Computed values

HSE06 hybrid DFT run on Ca3V2O8 (space group R-3m) finished: calculated band-gap energy = 5.0 eV; vs measured: Ca3V2O8 (R3c): optical gap 3.5 eV (fundamental absorption boundary, optical absorption)
HISS+SOC run on Ag1 Cd1 Ga1 Te3 (space group Cm, no. 8), (010) surface plane, 4.4 Å film finished: calculated band-gap energy = 2.8 eV
HSE06 hybrid DFT run on In6GaN7 (space group R3), +2.4% uniaxial strain along [1-100] finished: calculated band-gap energy = 0.6 eV
HSE06 hybrid DFT run on Cd1 F9 Rb3 Zn2 (space group P3̄m1, no. 164) finished: calculated band-gap energy = 5.9 eV